Computed values

crystal  symmetry  case  functional  result
MgHfCo2  P4/mmm  -  r2SCAN meta-GGA  Hf-5d N(E_F) per eV per Hf atom 0.23; Co-3d N(E_F) per eV per Co atom 0.21
SrSc2S4  Pnma  -  r2SCAN meta-GGA  electron Fröhlich coupling constant 1.45; binding energy of the electron polaron 64 meV; polaron-renormalized electron effective mass 0.88 m₀; hole Fröhlich coupling constant 1.68; polaron binding energy for holes 76 meV; polaron-renormalized hole effective mass 1.3 m₀
ZnZr8N4  I4/m  (100) surface  r2SCAN meta-GGA  work function Φ 3.50 eV
Ce2Hf2O5S2  I4/mmm  -  r2SCAN meta-GGA  valence-band effective DOS at 300 K 1.3e+20 cm^-3; valence-band separation E_v1 − E_v2 within the VBM spin channel 0.01 eV; splitting between the highest spin-up and highest spin-down valence states 2.04 eV